Computed values

When rhombohedral intermetallic Sr2Cu16Zn (R3m) is calculated with r²SCAN, the unit cell volume (hexagonal axes, Z = 3) is 809.4 Å³.